Computed values

At the r2SCAN level, In₂RuO₆ (R3̄m) (remark: the magnetic order is undecided) shows a magnetic moment of 2.00 μB per formula unit.